Calculated properties

formula & symmetry & theory & remark & result \\
\hline
InGaSbAs & I212121 & DFT-PBEsol & - & unit cell volume (16 atoms) 451.5 Å³; volume per atom 28.22 Å³ \\
Mg2La & P63/mmc & DFT-PBEsol & - & volume of the conventional unit cell 159.6 Å³; number of formula units Z 2; volume per atom 26.60 Å³ \\
SiCF$_2$ & No. 156 & DFT-r2SCAN & - & cell volume 51.48 Å³; number of formula units Z 1 \\
cubic PbZrO3 & Pm-3m & WC & - & conventional cell volume (Z = 1) 70.60 Å³; volume per atom 14.12 Å³ \\
Hf$_4$CrC$_2$N$_3$ & No. 107 & DFT-PBEsol & not the ground state & cell volume 224.1 Å³; number of formula units Z 2 \\
KAgMgTe$_2$ & No. 156 & r2SCAN+rVV10 & - & unit cell volume 155.2 Å³; number of atoms in the cell 5 \\
θ-Al2O3 & C2/m & PET-OMAD-S+D3(BJ) (machine-learned potential) & - & unit cell volume 185.6 Å³; number of atoms in the cell 20; volume per atom 9.278 Å³ \\
Ti$_4$NbN$_5$ & No. 87 & DFT-PBE & - & cell volume 197.0 Å³; number of formula units Z 2 \\
V$_8$Pt & No. 139 & DFT-HSE06 & - & cell volume V (Z = 2) 237.0 Å³ \\
Ir$_2$Co$_4$Pt & No. 44 & PET-OMat-S (machine-learned potential) & - & cell volume (14 atoms) 176.0 Å³; volume per atom 12.57 Å³ \\
Nb$_4$GaSnC$_2$ & No. 187 & DFT-r2SCAN & - & unit cell volume 121.2 Å³; number of atoms in the cell 8 \\
CuZn$_2$Ga & No. 25 & PET-OMAD-S (machine-learned potential) & - & unit cell volume 54.50 Å³; number of formula units Z 1; volume per atom 13.62 Å³ \\
InGa$_3$P$_3$Sb & No. 156 & DFT-r2SCAN & - & unit cell volume 189.5 Å³; number of formula units Z 1 \\
CaMoTeO6 & P-421m & r2SCAN+rVV10 & - & unit-cell volume 253.8 Å³; number of atoms in the cell 18 \\
MgZnBi$_4$O$_{12}$ & No. 6 & DFT-PBEsol & - & cell volume V 240.3 Å³; number of formula units Z 1; volume per atom 13.35 Å³ \\
Mn$_2$P & No. 189 & DFT-PBEsol & - & volume of the unit cell 100.2 Å³; number of formula units Z 3; volume per atom 11.13 Å³ \\
TiHfCN & No. 160 & DFT-PBE & - & cell volume V (hexagonal axes) 132.6 Å³; number of formula units Z 3 \\
CaCuIrO$_5$ & No. 1 & DFT-r2SCAN & - & unit cell volume (Z = 2) 191.5 Å³ \\
GeSiO4 & C2 & DFT-PBE & - & conventional cell volume 390.4 Å³; number of formula units Z 4 \\
TaNI & No. 59 & r2SCAN+rVV10 & - & unit cell volume (6 atoms) 130.7 Å³ \\
KCaWNbO6 & No. 216 & PET-OMAD-S (machine-learned potential) & - & unit-cell volume (Z = 4) 495.3 Å³ \\
TaRuPt$_4$ & No. 216 & DFT-PBEsol & - & cell volume V (24 atoms) 379.6 Å³ \\
V$_5$Mo$_2$Cr & No. 55 & DFT-r2SCAN & - & conventional cell volume (16 atoms) 219.7 Å³; volume per atom 13.73 Å³ \\
SrSeO$_4$ & No. 88 & DFT-r2SCAN & - & unit cell volume (Z = 4) 334.1 Å³ \\
N$_2$S$_5$O$_7$ & No. 1 & r2SCAN+D4 & - & volume of the unit cell (Z = 1) 228.6 Å³ \\
Ti$_3$TaMn$_4$ & No. 69 & PET-OMat-S (machine-learned potential) & - & conventional cell volume (Z = 8) 867.2 Å³ \\
Ga2AlBN2As2 & P3m1 & MACE-MPA-0 (machine-learned potential) & - & cell volume V (8 atoms) 119.2 Å³; volume per atom 14.90 Å³ \\
Cu$_2$ZnSiO$_4$ & No. 21 & DFT-HSE06 & - & unit cell volume (Z = 2) 210.2 Å³ \\
MnZnCr$_3$AlSe$_8$ & No. 160 & DFT-r2SCAN & - & unit cell volume (hexagonal axes, 42 atoms) 894.4 Å³ \\
La$_3$Mg$_2$Ga & No. 164 & PET-MAD-S 1.6 (machine-learned potential) & - & volume of the unit cell 177.4 Å³; number of atoms in the cell 6 \\
LaGa6Zn & P4/mmm & DFT-PBEsol & - & unit cell volume (8 atoms) 152.0 Å³ \\
AlBCTe & No. 156 & DFT (LDA) & - & conventional cell volume (Z = 1) 57.41 Å³ \\